First-principles data

Calculations on Au1 Cs1 S4 Sc2 (space group #164) with DFT-r2SCAN yield a volume of 24.4 Å3/atom.
Calculations on Ba1 Mg2 Sb2 (space group #164) with DFT-PBEsol yield a lowest zone-center optical phonon frequency (negative if imaginary) of 69.81 1/cm, a lattice thermal conductivity at 300 K, averaged over x, y and z of 6.328 W/m·K, a 300 K lattice thermal conductivity (LTC) transverse to the c axis of 6.502 W/m·K, a lattice thermal conductivity κ$_{L}$ along c at 300 K of 5.979 W/m·K and a direction-averaged lattice contribution to the thermal conductivity at 300 K with every element isotopically pure of 6.447 W/m·K.
With DFT-r2SCAN, we obtain for Al2 C2 Mg1 (space group #194) a density ρ of 2.77 g/cc, an energy relative to competing phases of 344 meV atom⁻¹ and a cohesive energy E$_{c}$ of 4.67 eV atom⁻¹.
With r²SCAN+rVV10, at 0 K, by one route, we obtain for Cl3 Tl1 (space group #12) a spontaneous electric polarisation (P$_{s}$) of 0.0 μC/cm².
Calculations on 2H-WS$_{2}$ with r²SCAN+rVV10 yield a density ρ of 6.96 g/cc, an energy relative to competing phases of 24 meV atom⁻¹ and a cohesive energy E$_{c}$ of 5.74 eV atom⁻¹. In experiments on it, the density is 7.732 g/cm³ (tungstenite, calculated from X-ray cell) and the cohesive energy is 5.78 eV per atom.
With PBE+D3(BJ), we obtain for an atomically thin sheet of Ga1 Sb1 Se2 Te1 (space group #160) (1 layer) a cleavage energy of 0.47 J/m2.
Calculations on rock-salt LiCl (space group #225) with optB88-vdW yield a direction-averaged hole mass m$_{h}$ (harmonic mean) of 1.354 m_e.
With DFT-PBEsol, we obtain for Ga3 P2 Si5 (space group #25) a density ρ of 3.35 g/cc and a Fermi-level density of states of 0.10 per eV per atom.
Calculations on GaSb, doped with 10^19 cm⁻³ Be, grown at 500 °C with anion share 0.6 with r²SCAN yield a log10 of the hole concentration in cm⁻³ of 19.00, an acceptor level E$_{A}$ of 0.00997 eV and a supersaturation Δμ of -0.476 eV.
With r²SCAN+rVV10, we obtain for Bi2 Br2 O4 Pb1 (space group #139) a density ρ of 8.64 g/cc, an energy relative to competing phases of 43 meV atom⁻¹ and a cohesive energy E$_{c}$ of 3.67 eV atom⁻¹.
Calculations on C1 N1 Zr2 (space group #123) with DFT-PBEsol yield a theoretical band gap E$_{g}$ of 0.00 eV.
With DFT-PBEsol, we obtain for Bi1 Cs1 (space group #123) a lowest zone-center optical phonon frequency (negative if imaginary) of 58.46 1/cm.
Calculations on Al3 Mo1 (space group #221) with DFT-r2SCAN yield a theoretical band gap E$_{g}$ of 0.00 eV. As measured, Al3 Mo1 (phase not stated) has a band gap of 0 eV (metallic, no gap).
With DFT-PBE, we obtain for F12 Li2 Mn5 (space group #12) a density ρ of 3.38 g/cc, an energy relative to competing phases of 64 meV atom⁻¹ and a cohesive energy E$_{c}$ of 4.33 eV atom⁻¹.
Calculations on an atomically thin sheet of Ga1 In1 Se2 (space group #160) (4 layers) with PBEsol+D3(BJ) yield a cleavage energy of 0.52 J/m2.
With DFT-PBEsol, we obtain for wolframite-type ScTaO$_{4}$ (001) (10.1 Å film) a surface IP of 6.54 eV.